Simulation summary

| Crystal | Method | Remark | Static permittivity of the film's bulk crystal along the normal | Electronic permittivity of the film's bulk crystal along the normal |
|---|---|---|---|---|
| ZrO2 (001) (P42/nmc)/Co (10-10) (P63/mmc) interface | r²SCAN+rVV10 | this method missed its lab check | 18.1 | 4.73 |